Ni2SnAs in Pmmn was studied in PBEsol+DMFT, where its γ equals 5.512 mJ/(mol K²).
Within PBEsol+DMFT, WRh2 in Cmcm is found to have a γ of 4.602 mJ/(mol K²).
NiPdAl in P4/mbm (1/1 SL) was studied in PBEsol+DMFT, where its γ equals 4.836 mJ/(mol K²).
Within PBEsol+DMFT, Ti2CoAl3 in P63/mmc is found to have a γ of 42.486 mJ/(mol K²).
Ti2WAl(110) surface in Fm-3m (slab thickness = 4.5 Å) was studied in PBEsol+DMFT, where its γ equals 19.716 mJ/(mol K²).
Within PBEsol+DMFT, Ir3Ni2 in C2/m is found to have a γ of 13.925 mJ/(mol K²).
Within PBEsol+DMFT, VZnGa in P63/mmc (external pressure of 6 GPa) is found to have a γ of 24.636 mJ/(mol K²).
Within PBEsol+DMFT, tricobalt nitride (Co3N) in P6322 ((11-20)-plane biaxial strain: -1%) is found to have a γ of 40.48 mJ/(mol K²).